Task: estimate the DFT (r2SCAN) result for CaGe4O9 [P321, trigonal].
Answer: cell volume V (Z = 3) 514.5 Å³ and volume per atom 12.25 Å³

Q: What does hybrid DFT (HSE06) give for stannite Cu2CdGeTe4?
A: The volume of the unit cell is 461.9 Å³, the number of formula units Z is 2 and the volume per atom is 28.87 Å³.

Task: estimate the r2SCAN+rVV10 result for SrCu2O2 [I41/amd].
Answer: volume of the conventional unit cell (Z = 4) 286.9 Å³ and volume per atom 14.35 Å³

Q: What does SevenNet-0 (machine-learned potential) give for Tl2MnF4 [I4/mmm]?
A: The cell volume is 260.4 Å³ and the number of atoms in the cell is 14.

Task: estimate the DFT (r2SCAN) result for CsAcMo2O8 [I-4, tetragonal].
Answer: conventional cell volume (Z = 2) 408.5 Å³

Q: What does PET-OMat-S (machine-learned potential) give for BaTaS3 [P63/mmc, hexagonal]?
A: The unit-cell volume (10 atoms) is 243.3 Å³.

Q: What does r2SCAN+U give for CoMnO2 [Pmc21]?
A: The cell volume V is 100.9 Å³ and the number of atoms in the cell is 8.

Task: estimate the SevenNet-0 (machine-learned potential) result for HfSiC2 [P3m1].
Answer: unit cell volume 104.0 Å³, number of formula units Z 2 and volume per atom 12.99 Å³

Task: estimate the MACE-MPA-0+D3(BJ) (machine-learned potential) result for In4Se3S [C2/m, monoclinic].
Answer: conventional cell volume 946.1 Å³, number of formula units Z 4 and volume per atom 29.56 Å³

Q: What does DFT-PBE give for cubic lanthanum oxyfluoride [F-43m, cubic]?
A: The volume of the unit cell is 191.5 Å³ and the number of formula units Z is 4.

Task: estimate the DFT (r2SCAN) result for Mn2MoO5 [I41/amd].
Answer: cell volume 440.6 Å³ and number of atoms in the cell 32

Task: estimate the DFT-PBE result for V4Al13Ge4 [F-43m].
Answer: conventional cell volume 1415 Å³, number of formula units Z 4 and volume per atom 16.85 Å³

Q: What does DFT (r2SCAN) give for MgRh2PtB [P4/mmm]?
A: The unit cell volume is 68.85 Å³, the number of atoms in the cell is 5 and the volume per atom is 13.77 Å³.

Task: estimate the DFT (r2SCAN) result for manganese carbodiimide (MnCN2) [I-42d, tetragonal].
Answer: volume of the unit cell 126.1 Å³ and number of formula units Z 4

Task: estimate the DFT-PBEsol result for Y6InAgZn4 [I4/mmm, tetragonal].
Answer: unit cell volume (Z = 2) 544.7 Å³

Q: What does PET-MAD-S 1.6 (machine-learned potential) give for silicon dioxide (SiO2) [Pna21, orthorhombic]?
A: The unit cell volume is 176.1 Å³, the number of atoms in the cell is 12 and the volume per atom is 14.68 Å³.